Computed values

Fe3TiN4 [I-42m] was studied in PBEsol+DMFT at 600 K with a fixed double counting, where its magnetic-ion contribution to the states at the poorer edge of the DMFT gap (0 if there is no gap or a wide band sets it) equals 0.00 %.
Within r2SCAN+DMFT at 600 K, Ti3NbO8 [P2/m] is found to have a magnetic-ion contribution to the states at the poorer edge of the DMFT gap (0 if there is no gap or a wide band sets it) of 0.00 %.
MnCoGa [P3m1] (double counting: fixed, bands: pbesol, kelvin: 600) was studied in PBEsol+DMFT at 600 K with a fixed double counting, where its magnetic-ion contribution to the states at the poorer edge of the DMFT gap (0 if there is no gap or a wide band sets it) equals 0.00 %.
SrCo5P3 [Cmcm] (double counting: fixed, bands: r2scan, kelvin: 600) was studied in r2SCAN+DMFT at 600 K with a fixed double counting, where its magnetic-ion contribution to the states at the poorer edge of the DMFT gap (0 if there is no gap or a wide band sets it) equals 0.00 %.